Computed values

r2SCAN with HSE06 band edges run on YC2/AlGaAs2(001) Schottky contact (remark: this method failed its lab check) finished: n-type Schottky barrier height = 0.70 eV, p-type Schottky barrier height = 1.04 eV
HSE06 hybrid DFT run on MoAl7 in P2/m finished: electronic DOS in a window of about ±0.2 eV centered on the Fermi energy = 0.386 states/eV per atom